Simulation summary

We ran r²SCAN on Bi3InO6 (Cmc21) and found that its volume of the unit cell (Z = 4) is 639.6 Å³ and its volume per atom is 15.99 Å³.
When Y$_2$ScInN$_4$ (Pmm2, No. 25) is calculated with MACE-MPA-0+D3(BJ) (machine-learned potential), the volume of the unit cell is 105.4 Å³ and the number of formula units Z is 1.
We ran RPBE on vacancy-ordered double perovskite Cs2TeBr6 (Fm-3m) and found that its volume of the unit cell is 1704 Å³, its number of formula units Z is 4 and its volume per atom is 47.34 Å³.
When Ba$_2$HfS$_2$Se$_2$ (I4/mmm, No. 139) is calculated with PET-OMat-S (machine-learned potential), the volume of the unit cell (Z = 2) is 409.7 Å³ and the volume per atom is 29.27 Å³.
We ran r2SCAN+D3(BJ) on phosphorus(V) fluoride (P6$_3$/mmc, No. 194) (remark: doubtful) and found that its volume of the unit cell (12 atoms) is 148.8 Å³.
We ran r²SCAN on plutonium (P2$_1$/m, No. 11) and found that its volume of the unit cell is 389.6 Å³ and its number of atoms in the cell is 16.
When La$_5$NiZn$_2$ (Pbam, No. 55) is calculated with r²SCAN, the volume of the unit cell (Z = 2) is 463.0 Å³.
When V$_2$Mn (I4/mmm, No. 139) is calculated with GGA-PBEsol, the volume of the unit cell is 71.31 Å³, the number of formula units Z is 2 and the volume per atom is 11.88 Å³.
When TiMnSb (Pnma, No. 62) is calculated with r²SCAN (remark: doubtful), the volume of the unit cell is 220.1 Å³ and the number of atoms in the cell is 12.
We ran LAK on SrCaSc$_2$P$_2$O$_2$ (Pm, No. 6) and found that its volume of the unit cell is 185.5 Å³ and its number of formula units Z is 1.
We ran r2SCAN+rVV10 on cobaltite (cobalt arsenic sulfide) and found that its volume of the unit cell is 170.3 Å³, its number of formula units Z is 4 and its volume per atom is 14.19 Å³.
We ran GGA-PBEsol on YNiGa (Pnma, No. 62) and found that its volume of the unit cell is 207.9 Å³ and its number of formula units Z is 4.
When ordered Sb$_2$Se$_{1.5}$Te$_{1.5}$ (Cm, No. 8) is calculated with rev-vdW-DF2, the volume of the unit cell is 599.1 Å³ and the number of atoms in the cell is 20.
We ran r2SCAN+rVV10 on WMo$_2$Se$_2$S$_4$ (P3m1, No. 156) and found that its volume of the unit cell is 175.3 Å³ and its number of formula units Z is 1.
When ε-Ti2N (P42/mnm) is calculated with HISS, the volume of the unit cell is 71.66 Å³ and the number of atoms in the cell is 6.
When VWSe$_2$Te$_2$ (P3m1, No. 156) is calculated with r2SCAN+rVV10, the volume of the unit cell is 138.5 Å³, the number of atoms in the cell is 6 and the volume per atom is 23.08 Å³.